Within r2SCAN, tetragonal In2Zr (space group I41/amd, No. 141) is found to have a constant-volume heat capacity at 50 K of 30.6 J/(mol K), a constant-volume heat capacity at 100 K of 57.0 J/(mol K), a constant-volume heat capacity at 200 K of 69.6 J/(mol K), a constant-volume heat capacity at 298 K of 72.3 J/(mol K), a constant-volume heat capacity at 600 K of 74.1 J/(mol K) and a constant-volume heat capacity at 1000 K of 74.7 J/(mol K).
CaCu (space group P63/mmc) was studied in r²SCAN+rVV10, where its hull distance equals 13 meV per atom, its crystal binding energy relative to isolated atoms equals 3.24 eV/atom, its D(EF) equals 0.50 per eV per atom, its Sommerfeld constant without mass enhancement equals 2.36 mJ/(mol K²) and its ρ equals 3.29 g cm⁻³. In experiments on CaCu (α, Pnma), the density is 3.52 g/cm³ (X-ray diffraction).
orthorhombic Mo2Ti (space group Fmmm, No. 69) was studied in PBEsol, where its lowest zone-centre optic mode frequency (negative when imaginary) equals 156.4 1/cm, its direction-averaged CLTE at 300 K equals 6.115 ppm/°C, its overall Grueneisen parameter (T = 300 K) equals 1.525, its heat capacity at 300 K under constant pressure equals 72.00 J/(mol K) and its S(298.15 K) equals 86.73 J/(mol K).
triclinic CrSeO3F (space group P-1, No. 2) was studied in r²SCAN+U, where its constant-volume heat capacity at 50 K equals 15.6 J/(mol K), its constant-volume heat capacity at 100 K equals 46.2 J/(mol K), its constant-volume heat capacity at 200 K equals 89.4 J/(mol K), its constant-volume heat capacity at 298 K equals 112.2 J/(mol K), its constant-volume heat capacity at 600 K equals 137.4 J/(mol K) and its constant-volume heat capacity at 1000 K equals 145.2 J/(mol K).
Within PET-MAD, harmonic, on a structure that the potential relaxed and DFT didn't, monoclinic Ga3LuO6 (space group P2/m, No. 10) is found to have an ω_upper/ω_lower of the lowest phonon gap (MLIP, 1 if none) of 1, a zero-point vibrational energy (ZPVE) from a machine-learning interatomic potential of 67.1 meV per atom and a S_vib (298 K, MLIP) of 192 J/(mol K).
Within r²SCAN+rVV10, monoclinic AlMnTe4 (space group P2/m, No. 10) is found to have a hull distance of 82 meV per atom, a crystal binding energy relative to isolated atoms of 3.22 eV/atom, a D(EF) of 0.41 per eV per atom, a Sommerfeld constant without mass enhancement of 5.88 mJ/(mol K²), a ρ of 6.00 g cm⁻³ and an E_form (SOC) of -0.351 eV/atom.
tetragonal Pd15Mg4Sb (space group P4/mmm, No. 123) was studied in r2SCAN, where its hull distance equals 11 meV per atom, its crystal binding energy relative to isolated atoms equals 4.00 eV/atom, its D(EF) equals 0.77 per eV per atom, its Sommerfeld constant without mass enhancement equals 36.2 mJ/(mol K²), its ρ equals 9.79 g cm⁻³ and its E_form (SOC) equals -0.449 eV/atom.
Ti4Ga5Al (space group P4/m) was studied in r2SCAN, where its hull distance equals 8 meV per atom, its crystal binding energy relative to isolated atoms equals 4.15 eV/atom, its D(EF) equals 0.55 per eV per atom, its Sommerfeld constant without mass enhancement equals 12.9 mJ/(mol K²) and its ρ equals 6.10 g cm⁻³.
Within r2SCAN, hexagonal In6Pt4Ca (space group P-6m2, No. 187) is found to have a hull distance of 41 meV per atom, a crystal binding energy relative to isolated atoms of 4.23 eV/atom, a D(EF) of 0.41 per eV per atom, a Sommerfeld constant without mass enhancement of 10.4 mJ/(mol K²), a ρ of 10.95 g cm⁻³ and an E_form (SOC) of -0.640 eV/atom.
cubic PbNi3 (space group Pm-3m, No. 221) was studied in PBEsol+DMFT, where its linear specific heat coefficient γ equals 9.516 mJ/(mol K²).
Within r²SCAN+rVV10, stannite-type ZnCu2GeTe4 is found to have a 50 K vibrational entropy of 51.2 J/(mol K), a 100 K vibrational entropy of 130.4 J/(mol K), a 200 K vibrational entropy of 246.4 J/(mol K), a 298 K vibrational entropy of 321.6 J/(mol K), a 600 K vibrational entropy of 458.4 J/(mol K) and a 1000 K vibrational entropy of 559.2 J/(mol K).
Within PBEsol+DMFT, cubic RuY (space group Pm-3m, No. 221) is found to have a linear specific heat coefficient γ of 3.500 mJ/(mol K²).
a-Si21.7Ga13.9O64.3 was studied in r²SCAN+rVV10 (remark: a learned potential made the glass; the cells have voids), where its S_vib at T = 300 K equals 1.97 k_B per atom and its zero-point energy equals 92.7 meV per atom.
Within r2SCAN, monoclinic Na2HPO4 (space group P21/c, No. 14) is found to have a 50 K vibrational entropy of 11.2 J/(mol K), a 100 K vibrational entropy of 40.8 J/(mol K), a 200 K vibrational entropy of 99.2 J/(mol K), a 298 K vibrational entropy of 145.6 J/(mol K), a 600 K vibrational entropy of 248.8 J/(mol K) and a 1000 K vibrational entropy of 337.6 J/(mol K). When Na2HPO4 (P21/m) is measured, the standard entropy is 35.97 cal/(mol K) (298.15 K, adiabatic calorimetry).
Within r2SCAN, tetragonal NbLaSi (space group I4/mmm, No. 139) is found to have a hull distance of 67 meV per atom, a crystal binding energy relative to isolated atoms of 5.58 eV/atom, a D(EF) of 0.60 per eV per atom, a Sommerfeld constant without mass enhancement of 4.23 mJ/(mol K²) and a ρ of 6.19 g cm⁻³.
monoclinic PtNiTl2O6 (space group C2/m, No. 12) was studied in r²SCAN+U, where its hull distance equals 88 meV per atom, its D(EF) equals 0.016 per eV per atom, its Sommerfeld constant without mass enhancement equals 0.4 mJ/(mol K²), its ρ equals 10.67 g cm⁻³ and its E_form (SOC) equals -0.888 eV/atom.
Within r2SCAN, monoclinic GaCuLa3 (space group P21/m, No. 11) is found to have a hull distance of 71 meV per atom, a crystal binding energy relative to isolated atoms of 4.00 eV/atom, a D(EF) of 0.80 per eV per atom, a Sommerfeld constant without mass enhancement of 9.45 mJ/(mol K²) and a ρ of 6.48 g cm⁻³.
Within PBEsol+DMFT, tetragonal MoB (space group I41/amd, No. 141) is found to have a linear specific heat coefficient γ of 1.634 mJ/(mol K²). Experimentally, MoB (phase not stated) has a Sommerfeld coefficient of 2.32 mJ/(mol K²).
Mg3Pt2Ga (space group Fd-3m) was studied in r2SCAN, where its hull distance equals 8 meV per atom, its crystal binding energy relative to isolated atoms equals 3.99 eV/atom, its D(EF) equals 0.36 per eV per atom, its Sommerfeld constant without mass enhancement equals 5.04 mJ/(mol K²), its ρ equals 8.53 g cm⁻³ and its E_form (SOC) equals -0.746 eV/atom.
Within r²SCAN+rVV10, rock-salt PbSe (space group Fm-3m, No. 225) is found to have a constant-volume heat capacity at 50 K of 32.0 J/(mol K), a constant-volume heat capacity at 100 K of 43.8 J/(mol K), a constant-volume heat capacity at 200 K of 48.2 J/(mol K), a constant-volume heat capacity at 298 K of 49.2 J/(mol K), a constant-volume heat capacity at 600 K of 49.6 J/(mol K) and a constant-volume heat capacity at 1000 K of 49.8 J/(mol K). Experimentally, it has a heat capacity of 50.2 J/(mol K).
tetragonal Ag5SeF4 (space group I4/m, No. 87) was studied in r2SCAN, where its hull distance equals 17 meV per atom, its crystal binding energy relative to isolated atoms equals 3.01 eV/atom, its D(EF) equals 0.47 per eV per atom, its Sommerfeld constant without mass enhancement equals 11.2 mJ/(mol K²) and its ρ equals 7.31 g cm⁻³.
Within PBEsol+DMFT, W3Mo5 (space group P4/mmm) is found to have a linear specific heat coefficient γ of 10.688 mJ/(mol K²).
rhombohedral Mo8Hf3Sc (space group R3m, No. 160) was studied in r2SCAN, where its hull distance equals 3 meV per atom, its crystal binding energy relative to isolated atoms equals 5.80 eV/atom, its D(EF) equals 0.54 per eV per atom, its Sommerfeld constant without mass enhancement equals 15.4 mJ/(mol K²), its ρ equals 10.41 g cm⁻³ and its E_form (SOC) equals -0.122 eV/atom.
Fe2NiSn3 (space group Cmmm) was studied in PBEsol+DMFT, where its linear specific heat coefficient γ equals 101.46 mJ/(mol K²).